According to r²SCAN, BaTiGeO5 (space group C2/c) has a Ti NQCC (absolute value) of 58.4 MHz, a Ti NQR frequency ν_NQR (highest line) of 12.1 MHz, a Ge-site Vzz of -1.44 ×10²¹ V/m², a Ge-site field-gradient asymmetry parameter of 0.23, a Ge NQCC (absolute value) of 6.82 MHz and a Ge NQR frequency ν_NQR (highest line) of 1.13 MHz. At the r²SCAN level, La3NiInS7 (space group P63) shows a Ni NQCC (absolute value) of 4.36 MHz, a Ni NQR frequency ν_NQR (highest line) of 2.18 MHz, an In-site Vzz of -2.33 ×10²¹ V/m², an In-site field-gradient asymmetry parameter of 0.00, an In NQCC (absolute value) of 43.5 MHz and an In NQR frequency ν_NQR (highest line) of 7.25 MHz. According to r²SCAN+rVV10, InAl2Cl8 (space group C2/m) has an Al NQCC (absolute value) of 6.11 MHz and an Al NQR frequency ν_NQR (highest line) of 1.82 MHz. According to r²SCAN, Pd8Al2Ge (space group C2/m) has a Ge NQCC (absolute value) of 16.5 MHz and a Ge NQR frequency ν_NQR (highest line) of 2.71 MHz. According to r²SCAN, PrCrGe3 (space group P63/mmc) has a Ge NQCC (absolute value) of 9.75 MHz and a Ge NQR frequency ν_NQR (highest line) of 1.62 MHz. At the r²SCAN+rVV10 level, RbIrH2Cl8 (space group P-1) shows a H NQCC (absolute value) of 0.134 MHz and a H NQR frequency ν_NQR (highest line) of 0.101 MHz. According to r²SCAN, Ba2Pt4CuGa3 (space group P-4m2) has a Cu NQCC (absolute value) of 3.86 MHz and a Cu NQR frequency ν_NQR (highest line) of 1.93 MHz. At the r²SCAN level, Ba6Ge2O (space group P21/c) shows an O NQCC (absolute value) of 0.640 MHz and an O NQR frequency ν_NQR (highest line) of 0.186 MHz.